r2SCAN+rVV10 gives ordered HfSe1.25S0.75 in Pm a conventional cell volume (12 atoms) of 294.8 Å³.

SOGGA predicts that HfPdNiAl in P63mc has a unit cell volume of 121.6 Å³ and a number of atoms in the cell of 8.

PBE+U predicts that NiCrLa2O6 in R-3 has a cell volume (hexagonal axes, 30 atoms) of 361.8 Å³.

DFT-r2SCAN predicts that ZrPdSi in Pnma has a unit-cell volume of 196.9 Å³ and a number of formula units Z of 4.

DFT-HSE06 predicts that Al4GeAs2Se in I-42m (remark: doubtful: two programs disagree under PBEsol) has a cell volume V of 373.7 Å³ and a number of formula units Z of 2.

DFT-PBE predicts that Hf2CN in P2/m has a cell volume (12 atoms) of 146.0 Å³ and a volume per atom of 12.17 Å³.

DFT-HSE06 gives KNaIn2I3Br in Pm a volume of the unit cell (8 atoms) of 328.1 Å³.

r2SCAN+D3(BJ) gives MoW2S4Te2 in Cm a unit cell volume of 366.9 Å³ and a number of formula units Z of 2.

PET-OMAD-S (machine-learned potential) predicts that MnP-type PdGe in Pnma has a unit cell volume of 126.5 Å³ and a number of formula units Z of 4.

optB88-vdW predicts that ordered Hf0.8Zr0.2S1.8Te0.2 in P3m1 has a cell volume V (15 atoms) of 342.5 Å³.

r2SCAN+U+rVV10 gives RbFeSe2O6 in R-3 a cell volume (hexagonal axes) of 462.6 Å³ and a number of formula units Z of 3.

revPBE+D3(BJ) predicts that Hg2AsCl in R3m has a volume of the unit cell (hexagonal axes, 12 atoms) of 361.5 Å³.

vdW-DF2 predicts that potassium niobate in P4mm has a volume of the conventional unit cell of 69.41 Å³, a number of atoms in the cell of 5 and a volume per atom of 13.88 Å³.

MACE-MPA-0 (machine-learned potential) gives Ti2ZrPb3O9 in Pmm2 (remark: doubtful: it relaxed to a cell whose proportions differ from the given one's by over 8%) a unit cell volume of 222.0 Å³, a number of formula units Z of 1 and a volume per atom of 14.80 Å³.

GFN1-xTB (tight binding) predicts that 4H-Ge in P63/mmc has a volume of the unit cell of 194.9 Å³ and a number of atoms in the cell of 8.

DFT-PBE gives GaInO3 in R-3 a volume of the unit cell (hexagonal axes) of 348.8 Å³ and a number of atoms in the cell of 30.

DFT-HSE06 predicts that PbAgY in P63/mmc has a unit cell volume (6 atoms) of 148.9 Å³.

DFT-r2SCAN gives Ir2MoTa in Pmmm a cell volume of 61.11 Å³ and a number of formula units Z of 1.

DFT-r2SCAN predicts that NbYN2 in P63/mmc has a unit cell volume (8 atoms) of 97.40 Å³.

DFT-PBEsol gives TiNb2Mo in Fm-3m a cell volume (Z = 4) of 263.2 Å³ and a volume per atom of 16.45 Å³.

r2SCAN+SOC gives Sr3SeTe2 in C2/m a volume of the conventional unit cell (Z = 2) of 423.7 Å³.

DFT (LDA) gives ordered Mg0.5Zn0.5Zr2 in P4/mmm (remark: doubtful: it relaxed to a cell whose proportions differ from the given one's by over 8%) a unit cell volume (6 atoms) of 120.9 Å³.

DFT (LDA) gives InY5N6 in C2/m a cell volume of 329.3 Å³ and a number of formula units Z of 2.

DFT (LDA) gives MoW2Nb2 in I4/mmm a cell volume (Z = 2) of 160.0 Å³.